{"compound": "trigonal Li2Nb2Se3S", "space_group": "No. 156", "method": "PET-OMAD-S (machine-learned potential)", "cell volume [Å³]": 136.6, "number of formula units Z": 1}